First-principles data

| Formula | Space group | Theory | Result |
|---|---|---|---|
| MgCuAs | P4/nmm | r2SCAN meta-GGA | unit cell volume 98.28 Å³; number of formula units Z 2 |
| yttrium tantalum cobalt carbide (Y₂Ta₄Co₃C₃) | C2/c | r2SCAN meta-GGA | unit cell volume 696.0 Å³; number of atoms in the cell 48 |
| intermetallic TiV₂Mo | P4/mmm | r2SCAN meta-GGA | unit cell volume (Z = 1) 59.64 Å³ |
| potassium sodium nitride (K₂NaN) | Fm3̄m | r2SCAN meta-GGA | unit cell volume 342.1 Å³; number of formula units Z 4; volume per atom 21.38 Å³ |
| sodium lithium chromium oxide (NaLiCrO₄) | Cmcm | DFT (PBEsol) | unit cell volume (Z = 4) 349.0 Å³ |
| wurtzite mercury(II) selenide | - | PET-OMAD-S (machine-learned potential) | unit cell volume 115.3 Å³; number of formula units Z 2 |
| magnesium monoxide | P6₃/m | DFT-LDA | unit cell volume 166.0 Å³; number of formula units Z 6 |
| Mg4SiGeO8 | F-43m | SevenNet-0+D3(BJ) (machine-learned potential) | unit cell volume (56 atoms) 548.4 Å³ |